Computed values

- Cs$_{2}$Cu(CO$_{3}$)$_{2}$ (space group #43): DFT (r2SCAN) atomic volume 17.4 Å^3/atom
- VRh (space group #123): hybrid DFT (HSE06) ΔH$_{f}$ -0.47 eV per atom
- Cs$_{2}$Cu$_{3}$ZrF$_{12}$ (space group #11): r2SCAN+U shortest Cu–F distance 1.89 Å, shortest Zr–F distance 2.01 Å, shortest Cs–F distance 2.98 Å
- Na2Cr2USe6 (space group C2/m): DFT (r2SCAN) valence-band hole effective mass at an angle of 5° to a 1.7 m₀, m*$_{h}$,b 4.8 m₀, m$_{h}$* (5° from c*) 7.3 m₀